## amorphous Ni0.7Pd0.3
r2SCAN results
remark: a learned potential made the glass; some cells are partly ordered; not converged
thermoelectric power at 300 K: 5.3 uV/K

## amorphous Zr51Si28Ti16P5
r2SCAN results
remark: a learned potential made the glass; not converged
thermoelectric power at 300 K: 1.8 uV/K